Simulation summary

Task: estimate the r²SCAN result for orthorhombic Ca3Cu4Ge4 [Immm].
Answer: average volume per atom 18.0 Å3/atom

Task: estimate the r2SCAN+rVV10 result for Sb3SeBr7 [P3m1].
Answer: average volume per atom 32.2 Å3/atom